DFT results

Task: estimate the HSE06+D3 result for BeSnSb2 in I-42d, #122.
Answer: magnetic moment 0.00 μB/formula unit

Q: What does DFT (PBEsol) give for Co6PtGe4 in P3m1 (remark: another spin order may be lower)?
A: The magnetic moment is 3.52 μB/formula unit.

Task: estimate the LAK result for NaLiMn2Te4 in Pm (remark: another spin order may be lower).
Answer: magnetic moment 8.0 μB/formula unit

Q: What does DFT (r2SCAN) give for Cu2BeSiSe4 in Pmn21?
A: The magnetic moment is 0.00 μB/formula unit.

Q: What does AM05 give for A15 Nb3Pb?
A: The magnetic moment is 0.00 μB/formula unit.

Q: What does DFT (PBE) give for Ti2YScO6 in P3m1 (remark: another spin order may be lower)?
A: The magnetic moment is 2.00 μB/formula unit.

Q: What does DFT (r2SCAN) give for Ga2Ti5O3 in P3m1, #156?
A: The magnetic moment is 0.00 μB/formula unit.

Task: estimate the AM05 result for AlVCl6 in R-3 (remark: another spin order may be lower).
Answer: magnetic moment 2.0 μB/formula unit

Q: What does DFT (r2SCAN) give for Li3SbS4 in P-43m, #215?
A: The magnetic moment is 0.00 μB/formula unit.

Q: What does DFT (r2SCAN) give for K2NiH2 in Fdd2?
A: The magnetic moment is 0.00 μB/formula unit.

Task: estimate the DFT (PBE) result for Rh5Te in P4/nmm, #129.
Answer: magnetic moment 0.00 μB/formula unit

Task: estimate the r²SCAN+U result for LaFe2SnO6 in P1.
Answer: magnetic moment 1.0 μB/formula unit

Q: What does hybrid DFT (HSE06) give for CrV3C2N2 in P-6m2 (remark: another spin order may be lower)?
A: The magnetic moment is 3.8 μB/formula unit.

Q: What does PBE+U give for RbK2Mn3F9 in P63/mmc?
A: The magnetic moment is 0.00 μB/formula unit.

Task: estimate the vdW-DF-cx result for γ-GaSe in R3m.
Answer: magnetic moment 0.00 μB/formula unit

Task: estimate the DFT (r2SCAN) result for W5SiB2 in I4/mcm.
Answer: magnetic moment 0.00 μB/formula unit